Formula & Symmetry & Method & Minimum first-shell distance around H [Å] & Distance from H to its farthest first-shell neighbor [Å] \\
\hline
C8H10P2 & No. 14 & r2SCAN+D3(BJ) & 1.092 & 1.102 \\